DFT results

With DFT (r2SCAN), we obtain for rhombohedral LiFe₆Ge₄ in R3̄m a mean interband ε2 from 800 to 2500 nm of 36.
Calculations on the (112) tetragonal Sr₃AlO₄F surface in I4/mcm (a half-occupied layer of Sr₄O₂ termination above 2 O, from the bulk band edges) with hybrid DFT (HSE06) yield a surface ionization energy of 3.7 eV.
With r²SCAN+rVV10, we obtain for Ba5La3Te8 in R-3m a band centre from the Fermi level (filled shells, Te 5s) of -11.81 eV, an electrons per atom (filled shells, Te 5p) of 5.0 and a band centre from the Fermi level (filled shells, Te 5p) of -3.53 eV.
Calculations on cubic CeAc₂CrO₆ in Fm3̄m with r²SCAN+U yield an interband ε2 (3 eV) of 0.31 and an interband ε2 (5 eV) of 1.1.